Calculated properties

Crystal  Symmetry  Case  Functional  Lowest optical phonon frequency at Γ (imaginary shown as negative) [cm^-1]
Hf2RhAu3  P4mm  +0.5% uniaxial strain along [110]  PBEsol  69.27
GaRh$_2$Li  Fm$\bar{3}$m  -  HSE06  186.5